Simulation summary

Formula & Symmetry & System & Functional & Result \\
\hline
RbLiCdSe2 & I-4m2 & - & DFT (r2SCAN) & r2SCAN Boltzmann-transport lattice thermal conductivity κ$_{l}$ along the best-conducting direction at 300 K 1.36 W/(m·K) \\
ErSeI & Pmmn & - & r2SCAN+rVV10 & r2SCAN Boltzmann-transport lattice thermal conductivity κ$_{l}$ along the best-conducting direction at 300 K 4.20 W/(m·K) \\
ScGaO3 & C2/m & temperature: 300 & DFT (r2SCAN) & r2SCAN Boltzmann-transport lattice thermal conductivity κ$_{l}$ along the best-conducting direction at 300 K 32.86 W/(m·K); isotropic average of the lattice thermal conductivity tensor at 300 K without isotopic disorder (phonon Boltzmann equation, r2SCAN meta-GGA) 22.68 W/(m·K); r2SCAN BTE 4ph share of heat-carrying phonon scattering at T = 300 K 3.7 %; r2SCAN BTE mean free path Λ$_{50}$ at 50% thermal conductivity accumulation at 300 K 68.6 nm; lattice contribution to the thermal conductivity along a at 300 K (Boltzmann transport, r2SCAN functional) 16.16 W/(m·K); r2SCAN lattice thermal conductivity κ$_{L}$ in the b direction at 300 K from the phonon Boltzmann equation 32.86 W/(m·K) \\
CuAlS2 & P-4m2 & temperature: 300 & DFT (r2SCAN) & r2SCAN Boltzmann-transport lattice thermal conductivity κ$_{l}$ along the best-conducting direction at 300 K 12.12 W/(m·K); isotropic average of the lattice thermal conductivity tensor at 300 K without isotopic disorder (phonon Boltzmann equation, r2SCAN meta-GGA) 10.97 W/(m·K); r2SCAN BTE 4ph share of heat-carrying phonon scattering at T = 300 K 15.7 %; r2SCAN BTE mean free path Λ$_{50}$ at 50% thermal conductivity accumulation at 300 K 194.3 nm; lattice contribution to the thermal conductivity along a at 300 K (Boltzmann transport, r2SCAN functional) 12.12 W/(m·K); r2SCAN lattice thermal conductivity κ$_{L}$ in the b direction at 300 K from the phonon Boltzmann equation 12.12 W/(m·K) \\
zirconium disulfide & P$\bar{3}$m1 & - & r2SCAN+rVV10 & r2SCAN Boltzmann-transport lattice thermal conductivity κ$_{l}$ along the best-conducting direction at 300 K 16.70 W/(m·K) \\
GaSiCN & P3m1 & temperature: 300 & DFT (r2SCAN) & r2SCAN Boltzmann-transport lattice thermal conductivity κ$_{l}$ along the best-conducting direction at 300 K 212.83 W/(m·K); isotropic average of the lattice thermal conductivity tensor at 300 K without isotopic disorder (phonon Boltzmann equation, r2SCAN meta-GGA) 216.59 W/(m·K); r2SCAN BTE 4ph share of heat-carrying phonon scattering at T = 300 K 2.0 %; r2SCAN BTE mean free path Λ$_{50}$ at 50% thermal conductivity accumulation at 300 K 830.5 nm; lattice contribution to the thermal conductivity along a at 300 K (Boltzmann transport, r2SCAN functional) 212.83 W/(m·K); r2SCAN lattice thermal conductivity κ$_{L}$ in the b direction at 300 K from the phonon Boltzmann equation 212.83 W/(m·K) \\
MgS & F-43m & - & r2SCAN+rVV10 & r2SCAN Boltzmann-transport lattice thermal conductivity κ$_{l}$ along the best-conducting direction at 300 K 41.97 W/(m·K) \\
TaNaSe$_{2}$ & P6$_{3}$/mmc & temperature: 300 & r2SCAN+rVV10 & r2SCAN Boltzmann-transport lattice thermal conductivity κ$_{l}$ along the best-conducting direction at 300 K 11.37 W/(m·K); isotropic average of the lattice thermal conductivity tensor at 300 K without isotopic disorder (phonon Boltzmann equation, r2SCAN meta-GGA) 9.14 W/(m·K); r2SCAN BTE 4ph share of heat-carrying phonon scattering at T = 300 K 6.2 %; r2SCAN BTE mean free path Λ$_{50}$ at 50% thermal conductivity accumulation at 300 K 34.3 nm; lattice contribution to the thermal conductivity along a at 300 K (Boltzmann transport, r2SCAN functional) 11.37 W/(m·K); r2SCAN lattice thermal conductivity κ$_{L}$ in the b direction at 300 K from the phonon Boltzmann equation 11.37 W/(m·K) \\
InS & Pnnm & temperature: 300 & DFT (r2SCAN) & r2SCAN Boltzmann-transport lattice thermal conductivity κ$_{l}$ along the best-conducting direction at 300 K 8.74 W/(m·K); isotropic average of the lattice thermal conductivity tensor at 300 K without isotopic disorder (phonon Boltzmann equation, r2SCAN meta-GGA) 6.09 W/(m·K); r2SCAN BTE 4ph share of heat-carrying phonon scattering at T = 300 K 6.9 %; r2SCAN BTE mean free path Λ$_{50}$ at 50% thermal conductivity accumulation at 300 K 90.6 nm; lattice contribution to the thermal conductivity along a at 300 K (Boltzmann transport, r2SCAN functional) 3.11 W/(m·K); r2SCAN lattice thermal conductivity κ$_{L}$ in the b direction at 300 K from the phonon Boltzmann equation 6.39 W/(m·K) \\
KBaHfNbO6 & F-43m & temperature: 300 & DFT (r2SCAN) & r2SCAN Boltzmann-transport lattice thermal conductivity κ$_{l}$ along the best-conducting direction at 300 K 7.50 W/(m·K); isotropic average of the lattice thermal conductivity tensor at 300 K without isotopic disorder (phonon Boltzmann equation, r2SCAN meta-GGA) 7.57 W/(m·K); r2SCAN BTE 4ph share of heat-carrying phonon scattering at T = 300 K 11.0 %; r2SCAN BTE mean free path Λ$_{50}$ at 50% thermal conductivity accumulation at 300 K 14.7 nm; lattice contribution to the thermal conductivity along a at 300 K (Boltzmann transport, r2SCAN functional) 7.50 W/(m·K); r2SCAN lattice thermal conductivity κ$_{L}$ in the b direction at 300 K from the phonon Boltzmann equation 7.50 W/(m·K) \\
In3GaN4 & I-42m & temperature: 300 & DFT (r2SCAN) & r2SCAN Boltzmann-transport lattice thermal conductivity κ$_{l}$ along the best-conducting direction at 300 K 63.51 W/(m·K); isotropic average of the lattice thermal conductivity tensor at 300 K without isotopic disorder (phonon Boltzmann equation, r2SCAN meta-GGA) 62.87 W/(m·K); r2SCAN four-phonon scattering fraction for heat-carrying modes at 300 K 5 %; r2SCAN BTE mean free path Λ$_{50}$ at 50% thermal conductivity accumulation at 300 K 256.4 nm; lattice contribution to the thermal conductivity along a at 300 K (Boltzmann transport, r2SCAN functional) 63.51 W/(m·K); r2SCAN lattice thermal conductivity κ$_{L}$ in the b direction at 300 K from the phonon Boltzmann equation 63.51 W/(m·K) \\
Li2Ba2ThS5 & C2/m & - & r2SCAN+rVV10 & r2SCAN Boltzmann-transport lattice thermal conductivity κ$_{l}$ along the best-conducting direction at 300 K 3.60 W/(m·K) \\